With r2SCAN+rVV10, we obtain for ScSbSe3 (R3m) (remark: without LO-TO splitting) a highest phonon wavenumber at q = 0 (without LO–TO splitting) of 273 1/cm. Calculations on HgHfCl6 (R-3, #148) (under uniaxial strain of +1.5% in the [0001] direction) with r2SCAN+D3(BJ)-ATM (remark: without LO-TO splitting) yield a highest phonon wavenumber at q = 0 (without LO–TO splitting) of 341 1/cm. With GGA-PBEsol, we obtain for CuZn2GaS4 (I-4, #82) (remark: without LO-TO splitting) a highest phonon wavenumber at q = 0 (without LO–TO splitting) of 356 1/cm. With r²SCAN, we obtain for Ag3VTe4 (P-43m) (+2% biaxial strain in the (110) plane, other dimensions held) (remark: without LO-TO splitting) a highest phonon wavenumber at q = 0 (without LO–TO splitting) of 261 1/cm.